Computed values

Mg2SnGeP4 (I-4)
functional: DFT (r2SCAN)
elastic stiffness constant C$_{11}$: 99.1 GPa
elastic stiffness constant C$_{12}$: 49.7 GPa
elastic stiffness constant C$_{13}$: 54.8 GPa
elastic stiffness constant C$_{33}$: 87.1 GPa
elastic stiffness constant C$_{44}$: 45.4 GPa
elastic stiffness constant C$_{66}$: 39.5 GPa

LiAlMo$_{2}$O$_{8}$ (P$\bar{1}$)
functional: DFT (r2SCAN)
elastic stiffness constant C$_{24}$: -7.2 GPa
elastic stiffness constant C$_{25}$: 2.5 GPa
elastic stiffness constant C$_{26}$: -19.2 GPa
elastic stiffness constant C$_{34}$: 5.7 GPa
elastic stiffness constant C$_{35}$: 20.1 GPa
elastic stiffness constant C$_{36}$: -16.2 GPa

CsCN$_{7}$ (P2$_{1}$2$_{1}$2$_{1}$)
functional: DFT (r2SCAN)
elastic stiffness constant C$_{44}$: 4.4 GPa
elastic stiffness constant C$_{55}$: 6.3 GPa
elastic stiffness constant C$_{66}$: 8.0 GPa

Sc$_{8}$CTe$_{4}$Se$_{3}$ (R$\bar{3}$m)
functional: DFT (r2SCAN)
elastic stiffness constant C$_{11}$: 147 GPa
elastic stiffness constant C$_{12}$: 39.7 GPa
elastic stiffness constant C$_{13}$: 51.8 GPa
elastic stiffness constant C$_{33}$: 144 GPa
elastic stiffness constant C$_{44}$: 56.4 GPa
elastic stiffness constant C$_{14}$: -12.3 GPa

C5H10N3O4P (P-1)
functional: r2SCAN+rVV10
elastic stiffness constant C$_{11}$: 48.2 GPa
elastic stiffness constant C$_{12}$: 10.1 GPa
elastic stiffness constant C$_{13}$: 19.6 GPa
elastic stiffness constant C$_{22}$: 18.9 GPa
elastic stiffness constant C$_{23}$: 16.4 GPa
elastic stiffness constant C$_{33}$: 29.5 GPa

C$_{10}$H$_{8}$N$_{2}$O (P$\bar{1}$)
functional: r2SCAN+rVV10
elastic stiffness constant C$_{24}$: -4.0 GPa
elastic stiffness constant C$_{25}$: 0.3 GPa
elastic stiffness constant C$_{26}$: 2.5 GPa
elastic stiffness constant C$_{34}$: 0.8 GPa
elastic stiffness constant C$_{35}$: 2.3 GPa
elastic stiffness constant C$_{36}$: 1.4 GPa

InGaAs2 (I-42d)
functional: r2SCAN+rVV10 and r2SCAN
elastic stiffness constant C$_{11}$: 101 GPa
elastic stiffness constant C$_{12}$: 50.6 GPa
elastic stiffness constant C$_{13}$: 50.7 GPa
elastic stiffness constant C$_{33}$: 98.1 GPa
elastic stiffness constant C$_{44}$: 48.2 GPa
elastic stiffness constant C$_{66}$: 48.1 GPa

VNi4Zn (C2/m)
functional: DFT (r2SCAN)
elastic stiffness constant C$_{11}$: 373 GPa
elastic stiffness constant C$_{12}$: 107 GPa
elastic stiffness constant C$_{13}$: 146 GPa
elastic stiffness constant C$_{22}$: 344 GPa
elastic stiffness constant C$_{23}$: 164 GPa
elastic stiffness constant C$_{33}$: 318 GPa

ZnC$_{2}$H$_{6}$ (P2$_{1}$/c)
functional: r2SCAN+rVV10
elastic stiffness constant C$_{44}$: 10.5 GPa
elastic stiffness constant C$_{55}$: 5.6 GPa
elastic stiffness constant C$_{66}$: 5.3 GPa
elastic stiffness constant C$_{15}$: -0.2 GPa
elastic stiffness constant C$_{25}$: -0.7 GPa
elastic stiffness constant C$_{35}$: -1.1 GPa

MgFe$_{2}$Al$_{10}$ (Cmcm)
functional: DFT (r2SCAN)
elastic stiffness constant C$_{44}$: 68.5 GPa
elastic stiffness constant C$_{55}$: 51.5 GPa
elastic stiffness constant C$_{66}$: 60.4 GPa

BiAlF$_{6}$ (R$\bar{3}$)
functional: DFT (r2SCAN)
elastic stiffness constant C$_{15}$: -17.6 GPa

Sm$_{3}$(BO$_{3}$)S$_{3}$ (P$\bar{1}$)
functional: DFT (r2SCAN)
elastic stiffness constant C$_{45}$: 4.0 GPa
elastic stiffness constant C$_{46}$: 1.5 GPa
elastic stiffness constant C$_{56}$: -3.1 GPa

C$_{10}$H$_{8}$BrN$_{3}$O$_{2}$ (P$\bar{1}$)
functional: r2SCAN+rVV10
elastic stiffness constant C$_{11}$: 18.4 GPa
elastic stiffness constant C$_{12}$: 1.9 GPa
elastic stiffness constant C$_{13}$: 10.4 GPa
elastic stiffness constant C$_{22}$: 50.7 GPa
elastic stiffness constant C$_{23}$: 5.3 GPa
elastic stiffness constant C$_{33}$: 21.2 GPa

AgFe$_{2}$GaTe$_{4}$ (I$\bar{4}$2m)
functional: r2SCAN+rVV10
elastic stiffness constant C$_{11}$: 60.6 GPa
elastic stiffness constant C$_{12}$: 45.7 GPa
elastic stiffness constant C$_{13}$: 42.2 GPa
elastic stiffness constant C$_{33}$: 63.4 GPa
elastic stiffness constant C$_{44}$: 22.3 GPa
elastic stiffness constant C$_{66}$: 21.8 GPa

AgSO$_{4}$ (P$\bar{1}$)
functional: DFT (r2SCAN)
elastic stiffness constant C$_{45}$: 9.4 GPa
elastic stiffness constant C$_{46}$: -14.8 GPa
elastic stiffness constant C$_{56}$: -8.1 GPa

CaLa$_{2}$Ni$_{4}$Ga$_{2}$ (C2/m)
functional: DFT (r2SCAN)
elastic stiffness constant C$_{44}$: 40.8 GPa
elastic stiffness constant C$_{55}$: 23.0 GPa
elastic stiffness constant C$_{66}$: 12.6 GPa
elastic stiffness constant C$_{15}$: -9.1 GPa
elastic stiffness constant C$_{25}$: 1.5 GPa
elastic stiffness constant C$_{35}$: 14.4 GPa